rhombohedral Ag₃SbSe₃ (No. 161) | AM05 | volume of the conventional unit cell (hexagonal axes): 963.6 Å³ | number of atoms in the cell: 42
Ca2AsP5 (Cm) | r²SCAN | volume of the conventional unit cell: 332.9 Å³ | number of atoms in the cell: 16 | volume per atom: 20.80 Å³
tetragonal Al₈Co (No. 139) | HSE06 | volume of the conventional unit cell (Z = 2): 269.9 Å³
triclinic CaCuF₆ (No. 2) | r²SCAN | volume of the conventional unit cell (Z = 1): 100.7 Å³
monoclinic AsFeSe (No. 14) | r²SCAN | volume of the conventional unit cell (12 atoms): 189.6 Å³
Fe2Pt6Ni (Fmmm) | PBEsol | volume of the conventional unit cell (Z = 4): 499.4 Å³
hexagonal AlFe₂Sn (No. 191) | r²SCAN | volume of the conventional unit cell (24 atoms): 396.7 Å³ | volume per atom: 16.53 Å³
tetragonal Au₇Pt (No. 139) | HISS | volume of the conventional unit cell (Z = 2): 274.9 Å³ | volume per atom: 17.18 Å³
calcite-type vanadium borate (No. 167) | r2SCAN+U+rVV10 | volume of the conventional unit cell (hexagonal axes): 267.9 Å³ | number of formula units Z: 6
monoclinic AlGa₂InO₆ (No. 8) | PBEsol | volume of the conventional unit cell: 224.3 Å³ | number of formula units Z: 2
CoNiCu2 (P4mm) | PBEsol | volume of the conventional unit cell (Z = 1): 43.41 Å³
monoclinic Ga₃LuO₆ (No. 15) | r²SCAN | volume of the conventional unit cell (Z = 4): 446.4 Å³ | volume per atom: 11.16 Å³